First-principles data

Within DFT-PBEsol, half-Heusler lithium zinc arsenide is found to have a volume of the unit cell of 204.4 Å³ and a number of atoms in the cell of 12.

Within r2SCAN+rVV10, aluminum nitride (space group F4̄3m, No. 216) is found to have a volume of the unit cell of 83.17 Å³ and a number of atoms in the cell of 8.

Within SevenNet-l3i5+D3(BJ) (machine-learned potential), YAgF₄ (space group R3̄m, No. 166) is found to have a volume of the unit cell (hexagonal axes, 18 atoms) of 272.6 Å³ and a volume per atom of 15.14 Å³.

VTa₂C₂ (space group R3̄m, No. 166) was studied in DFT (r2SCAN), where its volume of the unit cell (hexagonal axes) equals 178.1 Å³ and its number of formula units Z equals 3.

Within DFT (r2SCAN), NiLa (space group Cmcm, No. 63) is found to have a volume of the unit cell (8 atoms) of 181.8 Å³.

Within DFT-PBE, Bi₂K (space group I4₁/amd, No. 141) is found to have a volume of the unit cell of 450.9 Å³ and a number of atoms in the cell of 12.

Within DFT-PBE, AlScN₂ (space group P3m1, No. 156) is found to have a volume of the unit cell of 120.0 Å³ and a number of formula units Z of 3.

Within DFT (r2SCAN), Na₂In₂B₂P₄O₁₈H₂ (space group P2₁/c, No. 14) is found to have a volume of the unit cell (60 atoms) of 669.6 Å³.

Within DFT-PBE, LaCuZnP2 (space group P21/c) is found to have a volume of the unit cell (20 atoms) of 389.0 Å³ and a volume per atom of 19.45 Å³.

GaLa₃O₆ (space group Cmc2₁, No. 36) was studied in DFT (r2SCAN), where its volume of the unit cell (Z = 4) equals 632.4 Å³.

Within rev-vdW-DF2, Bi₃Ag (space group Cmcm, No. 63) is found to have a volume of the unit cell (Z = 4) of 457.9 Å³ and a volume per atom of 28.62 Å³.

Pd₂MgLa₃ (space group P4/mmm, No. 123) was studied in DFT (r2SCAN), where its volume of the unit cell (Z = 1) equals 162.5 Å³ and its volume per atom equals 27.08 Å³.